DFT results

TlCsIBr (R3m, rhombohedral) | r²SCAN+rVV10 shifted to the HSE06 gap | refractive index at long wavelengths: 1.94 | electronic permittivity: 3.77 | refractive index at 589 nm: 2.01 | birefringence at long wavelengths: 0.020 | birefringence at 589 nm: 0.022 | Abbe number: 18
Zr2NiSi2 (C2/m) | r²SCAN | permittivity at 633 nm (ε1): 3.4 | permittivity at 633 nm (ε2): 21
K2Mg(CO3)2 (potassium magnesium carbonate) (R-3m, rhombohedral) | r²SCAN | vibrational free energy (50 K): 94 meV/atom | vibrational free energy (100 K): 93 meV/atom | vibrational free energy (200 K): 83 meV/atom | vibrational free energy (298 K): 67 meV/atom | vibrational free energy (600 K): -15 meV/atom | vibrational free energy (1000 K): -173 meV/atom
RhNi3S6 (R3, rhombohedral) | r²SCAN | energy of formation: -0.43 eV per atom
VSnLiCl6 (P-31c, trigonal) | r²SCAN+U shifted to the HSE06 gap | refractive index at long wavelengths: 2.02 | electronic permittivity: 4.08 | refractive index at 589 nm: 2.14 | birefringence at long wavelengths: 0.015 | birefringence at 589 nm: 0.001 | onset of direct absorption at 1 per μm: 2.25 eV
L12 Co3V, temperature: 300 K | r²SCAN | frequency below which heat is carried (50%): 173 cm-1 | frequency below which heat is carried (90%): 225 cm-1
GaY4TeSe2 (P2/m, monoclinic) | r²SCAN+rVV10 | interband ε2 (0.5 eV): 13 | interband ε2 (0.75 eV): 18 | interband ε2 (1 eV): 17 | interband ε2 (1.25 eV): 14 | interband ε2 (1.5 eV): 12 | interband ε2 (2 eV): 8.1
TiSc2NiO6 (R3, rhombohedral) | r²SCAN+U | field gradient Vzz (Ni): -0.034 ×10²¹ V/m² | field gradient's asymmetry (Ni): 0.00 | quadrupole coupling size (Ni): 0.134 MHz | highest NQR line (Ni): 0.067 MHz | field gradient Vzz (Ti): 1.42 ×10²¹ V/m² | field gradient's asymmetry (Ti): 0.00
Ag2SrSiS4 (I222, orthorhombic) | r²SCAN | strongest infrared line: 505 cm-1 | strongest infrared line's intensity: 616 km/mol | total infrared intensity: 2623 km/mol | highest polar longitudinal frequency: 537 cm-1
TaNaN2 (102) surface (I-42d, tetragonal) | r²SCAN | surface energy: 2.00 J/m²
Zn2MgO3 (Imm2, orthorhombic), V(O), 4d site at (0, 0.17, 0.75) | HSE06 (remark: further charges may be stable) | transition level above valence band (+2/+1): 1.73 eV | transition level below conduction band (+2/+1): 1.48 eV | transition level above valence band (+1/0): 1.74 eV | transition level below conduction band (+1/0): 1.47 eV
BaLaON (Pmc21) | r²SCAN shifted to the HSE06 gap | calculated onset above band gap: 0.39 eV | onset of direct absorption at 10 per μm: 3.22 eV | direct absorption at 589 nm: 0.00 per μm | efficiency of an ideal solar cell 0.5 μm thick by direct absorption: 10.3 %